tetragonal In3CdBa (I4mm) was studied in DFT-PBEsol, where its conventional cell volume (Z = 2) equals 284.0 Å³.
Within SCAN, Hf2Cr3Mn (R-3m) is found to have a unit-cell volume (hexagonal axes) of 252.8 Å³ and a number of atoms in the cell of 18.
Within MACE-MPA-0 (machine-learned potential), cubic RuLaSrBaO6 (F-43m) (remark: not the ground state) is found to have a unit cell volume (Z = 4) of 636.2 Å³.
Within DFT (LDA), zincblende CdS (F-43m) is found to have a unit cell volume (8 atoms) of 190.9 Å³.
tetragonal HfSe2 (I-42d) was studied in PET-OMat-S (machine-learned potential), where its unit cell volume equals 423.4 Å³, its number of formula units Z equals 4 and its volume per atom equals 35.29 Å³.
monoclinic ZrHf3Se8 (C2/m) was studied in PET-OMAD-S+D3(BJ) (machine-learned potential), where its unit cell volume equals 541.1 Å³ and its number of atoms in the cell equals 24.
rhombohedral HfAl2BaO6 (R32) was studied in DFT-PBE, where its unit cell volume (hexagonal axes, Z = 3) equals 335.5 Å³.
Within DFT-r2SCAN, Mg2Au3TaO6 (C2/m) is found to have a cell volume V (24 atoms) of 309.1 Å³.
tetragonal RuFe2P (I-4) was studied in DFT-r2SCAN, where its unit cell volume equals 393.6 Å³, its number of atoms in the cell equals 32 and its volume per atom equals 12.30 Å³.
Zr2CAs (P63/mmc) was studied in DFT-PBEsol, where its volume of the conventional unit cell equals 127.9 Å³ and its number of formula units Z equals 2.
trigonal GeSc4STe6 (P-3m1) was studied in rVV10, where its unit cell volume equals 343.1 Å³ and its number of atoms in the cell equals 12.
Within DFT-r2SCAN, triclinic Mo2VTiCu2O12 (P1) is found to have a unit-cell volume of 199.8 Å³ and a number of atoms in the cell of 18.
Within optB88-vdW, tetragonal CoRuY4 (I422) is found to have a unit cell volume of 282.9 Å³ and a number of formula units Z of 2.
tetragonal Rb2TeCl4Br2 (I4/mmm) was studied in PET-MAD-S 1.6 (machine-learned potential), where its cell volume (Z = 2) equals 579.4 Å³.
Within DFT-PBEsol, tetragonal Al2Ga2InSb5 (I-4m2) is found to have a volume of the unit cell of 600.9 Å³, a number of formula units Z of 2 and a volume per atom of 30.04 Å³.
Within r2SCAN+U, orthorhombic RuNiZnO4 (Imm2) is found to have a unit cell volume of 299.0 Å³, a number of atoms in the cell of 28 and a volume per atom of 10.68 Å³.
Within MACE-MPA-0 (machine-learned potential), trigonal GaRbGeCl6 (P312) is found to have a unit-cell volume (9 atoms) of 293.5 Å³.
Within DFT (LDA), trigonal BV2 (P-3m1) is found to have a unit-cell volume (Z = 1) of 32.48 Å³.
Within DFT-r2SCAN, rhombohedral MoTiCN (R3m) is found to have a conventional cell volume (hexagonal axes, 12 atoms) of 120.0 Å³.
tetragonal Th2YH6 (I4/mmm) was studied in r2SCAN+rVV10, where its unit cell volume equals 232.7 Å³ and its number of formula units Z equals 2.
tetragonal CdSiSb2 (I-42d) was studied in DFT-r2SCAN, where its conventional cell volume (Z = 4) equals 485.3 Å³ and its volume per atom equals 30.33 Å³.
rhombohedral Ti6C (R-3m) was studied in DFT-r2SCAN, where its unit cell volume (hexagonal axes) equals 328.7 Å³, its number of atoms in the cell equals 21 and its volume per atom equals 15.65 Å³.
NiAs-type TiS was studied in DFT-r2SCAN, where its cell volume V (4 atoms) equals 59.28 Å³ and its volume per atom equals 14.82 Å³.
cubic VAg3O4 (P-43m) was studied in MACE-MPA-0 (machine-learned potential), where its volume of the unit cell (Z = 1) equals 129.4 Å³.